Calculated properties

SnPd6Zr [P4/mmm, No. 123] by r2SCAN → elastic stiffness C11 252 GPa, elastic stiffness C12 135 GPa, elastic stiffness C13 138 GPa, elastic stiffness C33 243 GPa, elastic stiffness C44 88.5 GPa, elastic stiffness C66 86.7 GPa
AgNi2I6 [P-31m] by HSE06 → maximum magnitude of the atomic-sphere moment μ(Ni) 1.55 μ_B, maximum magnitude of the atomic-sphere moment μ(Ag) 0.10 μ_B
LiNp2MoO8 [Cmmm] by r2SCAN shifted to the HSE06 gap → RI at 589 nm (along a) 3.31, nb(589 nm) 2.63, refractive index along the c axis at 589 nm 2.15
NbZr2HfN4 [P2/m, No. 10] by r2SCAN → perceptual lightness L* 94, CIELAB a* -2, colour coordinate b* 8, CIELAB chroma C* 8
CuScSe2 [P-42_1m, No. 113] by GAM (remark: doubtful) → mean clamped-ion dielectric constant 11.66, directionally averaged long-wavelength refractive index 3.415
SrCoAl6 [P4/mmm] by r2SCAN → dip position in the reflection spectrum 730 nm, minimum reflectance of the dip 40 %
In2Ni9Sc [R-3m, No. 166] by r2SCAN → In 5p electron count per atom (filled states) 2.4, occupied In 5p band centre relative to EF -4.30 eV
Ag2GaAsSe4 [I-4] by HSE06 → computed minimum vertical gap between the valence and conduction bands 1.71 eV, computed electronic band gap Eg with SOC included 1.39 eV
α-As2Te3 [C2/m] by HSE06+SOC → Seebeck coefficient S of the undoped material at 600 K along the principal axis of lowest conductivity -403 uV/K, Seebeck coefficient S of the undoped material at 900 K along the principal axis of lowest conductivity -262 uV/K
Ir2MnW [I4/mmm, No. 139] by r2SCAN → DOS at the Fermi level (SOC included) 0.61 per eV per atom, cohesion energy calculated with SO coupling 6.23 eV per atom
bcc Li (100)/cubic LaTe (100) interface by r2SCAN+rVV10 → work per unit area to separate the interface into two free surfaces 0.618 J/m^2, shortest nearest-neighbour distance across the interface 2.71 Å, Φ(Li) − Φ(LaTe) 0.271 eV
Ba6PdSe5 [C2/m], at 600 K by r2SCAN+rVV10 → phonon thermal conductivity 2.2 W/(m·K), kL (no isotope scattering) 2.2 W/(m·K), phonon thermal conductivity κph in grains of size 100 nm 1.7 W/(m·K), lattice heat diffusivity 1.9 mm²/s, isochoric heat capacity per unit volume 1.15 MJ/(m³ K), heat-capacity-weighted mean anharmonic linewidth relative to frequency (%) 2.7
Pd3CuF9 [Cc, No. 9] by r2SCAN+U → electric field gradient (EFG) Vzz at copper nuclei -19.7 ×10²¹ V/m², Cu quadrupolar asymmetry parameter ηQ 0.27, magnitude of CQ(Cu) 105 MHz, maximum copper nuclear quadrupole resonance (NQR) frequency 53.2 MHz
ordered Al0.5Ga0.5N [R-3m, No. 166] by AM05 (remark: doubtful: it includes the strain energy of another functional's geometry) → E − E(P-3m1 ordering) 7.096 meV atom⁻¹
LuOBr (001) surface [P4/nmm, No. 129], Br termination above Lu by r2SCAN+rVV10 → cleavage energy per unit area 18.5 meV/Å², average surface stress (fxx + fyy)/2 (positive in tension) 0.2 N/m
MnCrNbTi [F-43m, No. 216] by r2SCAN (remark: metallic, and in good metals electrons carry most of the heat) → bulk-to-shear modulus ratio 2.29, vl 5.87 km/s, shear sound velocity 3.09 km/s, vm 3.45 km/s, Debye temp. 423 K, minimum lattice thermal conductivity κ_min 1.1 W/(m·K)